Calculated properties

With r2SCAN, we obtain for AgMg2GaSe4 (space group I-42m) a lowest optical phonon at the zone centre (negative if imaginary) of 46.95 cm⁻¹. Calculations on InSb3STe5 (space group No. 6) (on the lattice of BiSb3STe5) with rVV10 yield a lowest optical phonon at the zone centre (negative if imaginary) of 29.29 cm⁻¹.